At the DFT-r2SCAN level, monoclinic LiAg₂₄Ca₇F₄₈ (Cm, #8) shows a cell volume (160 atoms) of 2504 Å³.

At the PBE+U level, Sr2ScMn3O7 (Pmmm) shows a volume of the unit cell (13 atoms) of 173.5 Å³.